The 119Sn Mössbauer resonance in Li2Sc2IrPdSn2 (P-4m2) was studied in r2SCAN, where its isomer shift against CaSnO3 or SnO2 (Sn) equals 1.42 mm/s, its quadrupole splitting (Sn) equals -0.08 mm/s, its field gradient Vzz (Sn) equals 0.89 ×10²¹ V/m² and its field gradient's asymmetry (Sn) equals 0.83.
Within r2SCAN, the 119Sn Mössbauer resonance in La2Pd6SnB (R-3m) is found to have an isomer shift against CaSnO3 or SnO2 (Sn) of 1.55 mm/s, a quadrupole splitting (Sn) of 0.85 mm/s, a field gradient Vzz (Sn) of -10.3 ×10²¹ V/m² and a field gradient's asymmetry (Sn) of 0.00.